First-principles data

orthorhombic CdSiAsP in I2$_1$2$_1$2$_1$, #24 / TASK / calculated excess of the least direct gap over the band gap in TASK 0.03 eV
orthorhombic Ca$_2$InPN$_4$ in Pmn2$_1$, #31 / TASK / calculated excess of the least direct gap over the band gap in TASK 0.00 eV
cubic Ca$_2$SnS$_4$ (calcium tin sulfide) in Fd$\bar{3}$m, #227 / TASK / calculated excess of the least direct gap over the band gap in TASK 0.00 eV
GaAl4N5 in P63mc / TASK / calculated excess of the least direct gap over the band gap in TASK 0.00 eV